Computed values

At the PET-MAD-S 1.6 (machine-learned potential) level, ordered In₀.₈Ga₀.₂As in No. 82 shows a lowest zone-centre optic mode frequency (negative when imaginary) of 65.02 cm⁻¹. At the r²SCAN level, ordered Mg₂.₅Zn₀.₅In in No. 194 shows a reflectivity at 450 nm of 81 %, a reflectivity at 550 nm of 79 %, a reflectivity at 633 nm of 76 % and a reflectivity at 650 nm of 75 %. At the r²SCAN+U level, V₂La₅O₁₂ in No. 5 shows an rms vibrational amplitude of lanthanum along a single axis at T = 0 K of 0.032 Å, an rms vibrational amplitude of vanadium along a single axis at T = 0 K of 0.039 Å and an rms vibrational amplitude of oxygen along a single axis at T = 0 K of 0.059 Å. At the r²SCAN+U shifted to the HSE06 gap level, K₂Fe(TeO₄)₂·2H₂O in No. 2 shows a computed onset energy in excess of the band gap E_g of 0.62 eV, an energy at which direct absorption first reaches 10 per micrometre of 4.13 eV, an α_dir(589 nm) of 0.65 per μm and a theoretical maximum power conversion efficiency of a 0.5 μm thick solar cell from direct absorption of 13.5 %. At the r²SCAN level, TbFeAl in Amm2 shows a theoretical density of 7.23 g/cm3, a decomposition energy ΔE_d (compound minus competing phases) of 50 meV/atom and a N(E_F) of 0.61 per eV per atom. According to r²SCAN+rVV10 with HSE06 band edges, a vacant hydrogen site in C₂H₉BKN in No. 14 (site 4e at 0.1 0.54 0.23) (remark: further charges may be stable) has a zero-phonon transition energy for electron capture by the q = +1 defect of 2.59 eV, a relaxation energy for electron capture in charge state +1 of 0.87 eV, an avg. phonon energy (e⁻ capture at q = +1) of 79 meV, a lower limit of the Huang-Rhys parameter for electron capture at q = +1 of 11.0, a classical NMP barrier (e⁻ capture, initial charge state +1) of 0.85 eV and a peak emission energy E_em for electron capture at charge +1 (if radiative) of 1.72 eV. According to r²SCAN, Pt2Mo-type Ni₂V has a bulk modulus B of 235 GPa. At the r²SCAN level, Be2Ge2AsP3 in C2 shows a magnetic moment of 0.00 μB/atom. At the r²SCAN with spin–orbit coupling level, NaBi(CO3)2 in Pmc21 shows a valence-band spin splitting of 0.00 meV, a spin splitting of the conduction band of 110 meV and a spin-splitting coefficient α_CB of 0.67 eV Å. At the r²SCAN level, La3Mg2Al7 in R-3m shows an imaginary part of the interband dielectric function at 3 eV of 17 and an imaginary part of the interband dielectric function at 5 eV of 6.7. At the r²SCAN+rVV10 level, Hf₂₄.₇Sr₁₇.₉O₃₇.₃N₂₀.₁ glass (remark: a learned potential made the glass) shows an ion-clamped dielectric constant of 4.44 and a static dielectric constant of 16.4. According to r²SCAN+rVV10 and r²SCAN, Ca₂Ba₂Sb₂O in No. 139 has an α_e of 0.860, a stabilisation energy of the electron polaron of 21 meV, a polaron-renormalized electron effective mass of 0.22 mₑ, a valence-band Fröhlich constant of 1.08, a hole polaron binding energy of 27 meV and a m* (hole polaron) of 0.36 mₑ. According to TM, AgCo₂S₄ in No. 227 has a DOS near E_F (about ±0.4 eV) of 0.507 states/eV per atom. At the r²SCAN+rVV10 level, Bi₂Cd in No. 98 shows an intraband plasma frequency of 0.96 eV, a √⟨v_F²⟩ of 3.93 ×10⁵ m/s, a figure of merit ρ_0λ of 258 ×10⁻¹⁶ Ω m², a min. plasma freq. of 0.90 eV, a plasma frequency along the direction where it is highest of 1.09 eV and a product of bulk resistivity and mean free path (ρ_0λ) along the optimal axis of 243 ×10⁻¹⁶ Ω m². At the r²SCAN level, ZnSc₂Se in No. 63 shows an intraband plasma frequency of 3.21 eV, a √⟨v_F²⟩ of 3.47 ×10⁵ m/s, a figure of merit ρ_0λ of 18.4 ×10⁻¹⁶ Ω m², a min. plasma freq. of 2.80 eV, a plasma frequency along the direction where it is highest of 3.42 eV and a product of bulk resistivity and mean free path (ρ_0λ) along the optimal axis of 16.2 ×10⁻¹⁶ Ω m². At the r²SCAN+rVV10 level, Bi₂Au₃K₂Fr in No. 166 shows an rms vibrational amplitude of francium along a single axis at T = 0 K of 0.045 Å, an rms vibrational amplitude of potassium along a single axis at T = 0 K of 0.068 Å, an rms vibrational amplitude of gold along a single axis at T = 0 K of 0.049 Å and an rms vibrational amplitude of bismuth along a single axis at T = 0 K of 0.039 Å.